Computed values

silver palladium oxide (AgPdO₂) (#10), electrons as charge carriers by HSE06 + spin-orbit coupling -> thermopower at 600 K for a doping level of 1e+18 cm⁻³ -628 uV/K, thermopower at 600 K for a doping level of 1e+19 cm⁻³ -430 uV/K, thermopower at 600 K for a doping level of 1e+20 cm⁻³ -235 uV/K, thermopower at 600 K for a doping level of 1e+21 cm⁻³ -81 uV/K
AlCuTeSe (#9), electrons as charge carriers by r2SCAN + spin-orbit coupling -> thermopower at 600 K for a doping level of 1e+18 cm⁻³ -345 uV/K, thermopower at 600 K for a doping level of 1e+19 cm⁻³ -168 uV/K, thermopower at 600 K for a doping level of 1e+20 cm⁻³ -113 uV/K
magnesium aluminum tantalum nitride (Mg₂AlTaN₄) (#31), electrons as charge carriers by r2SCAN + spin-orbit coupling -> thermopower at 600 K for a doping level of 1e+18 cm⁻³ -602 uV/K, thermopower at 600 K for a doping level of 1e+19 cm⁻³ -406 uV/K, thermopower at 600 K for a doping level of 1e+20 cm⁻³ -222 uV/K, thermopower at 600 K for a doping level of 1e+21 cm⁻³ -95 uV/K
yttrium hafnium fluoride (YHfF₇) (#4), positive charge carriers (holes) by r2SCAN + spin-orbit coupling (remark: The holes are so heavy that they may hop rather than move in bands, which the calculation assumes) -> thermopower at 600 K for a doping level of 1e+18 cm⁻³ 803 uV/K, thermopower at 600 K for a doping level of 1e+19 cm⁻³ 604 uV/K, thermopower at 600 K for a doping level of 1e+20 cm⁻³ 406 uV/K, thermopower at 600 K for a doping level of 1e+21 cm⁻³ 205 uV/K